DFT results

At the r²SCAN level, the cubic Al12W(211) surface in Im-3 (top layer 2 Al, then Al and, on the other side, top layer Al, then Al, Al and Al) shows a mean surface energy of 1.39 J/m² and a mean tensile surface stress averaged over directions of 0.7 N/m.
At the r²SCAN level, the (0001) surface of Cu4Ti7S16 in R3m (ending in half a plane of Cu over Cu, 4 S, 3 Ti, 4 S and Cu and, on the other side, ending in half a plane of Cu over Cu, 4 S, 3 Ti, 4 S and Ti) shows a mean surface energy of 0.34 J/m² and a mean tensile surface stress averaged over directions of -1.1 N/m.